First-principles data

| Formula | Symmetry | Theory | Result |
|---|---|---|---|
| ZrRuN2 | No. 166 | optB88-vdW | unit-cell volume (hexagonal axes, Z = 3) 128.8 Å³ |
| Pb2C | No. 119 | optB88-vdW | unit-cell volume (Z = 4) 311.0 Å³ |